When NiCoTe$_4$ (C2/m, #12) is calculated with r2SCAN+rVV10, the resistivity times mean free path along worst axis is 36.1 ×10⁻¹⁶ Ω m².